Simulation summary

r2SCAN meta-GGA gives Mo12FeSi3 (space group Pmmm, no. 47) a net magnetic moment μ of 0.00 Bohr magnetons per atom.